monoclinic InNb₃O₉ in P2₁ by HSE06 hybrid DFT -> calculated least direct gap 4.42 eV, calculated band gap with spin-orbit coupling 4.29 eV
Ba2GdNbO6 in I4/m by PBE+D3 -> calculated least direct gap 2.97 eV
monoclinic Li₂MnNpCl₈ in P2/m by HSE06 hybrid DFT -> calculated least direct gap 2.61 eV
triclinic Sr₂AcReO₆ in P-1 by HSE06 hybrid DFT -> calculated least direct gap 1.33 eV
triclinic NaIn₂TiBr₆ in P-1 by HSE06 hybrid DFT -> calculated least direct gap 2.42 eV
orthorhombic sodium germanate in P2₁2₁2₁ by HSE06 hybrid DFT -> calculated least direct gap 4.69 eV, density 3.23 g/cm³, energy above competing phases 67 meV/atom; vs expt.: Na2GeO3 (phase not stated): density 3.31 g/cm³ (monoclinic)
trigonal BaZnBe₂(BO₃)₂F₂ in P-3 by HSE06 hybrid DFT -> calculated least direct gap 7.54 eV, calculated band gap with spin-orbit coupling 7.27 eV
trigonal MgInAlS₄ in P3m1 by HSE06 hybrid DFT -> calculated least direct gap 2.50 eV
monoclinic Li₅SiN₃ in C2/c by HSE06 hybrid DFT -> calculated least direct gap 3.74 eV, calculated band gap with spin-orbit coupling 3.63 eV
orthorhombic Cs₂CuF₄ in Cmce by HSE06 hybrid DFT -> calculated least direct gap 5.33 eV
tetragonal thallium indium ditelluride in I4/mcm by HSE06 hybrid DFT -> calculated least direct gap 1.08 eV
SrCaTi2O6 in Cmcm by HSE06 hybrid DFT -> calculated least direct gap 3.61 eV, calculated band gap with spin-orbit coupling 3.59 eV, density 4.63 g/cm³, energy above competing phases 14 meV/atom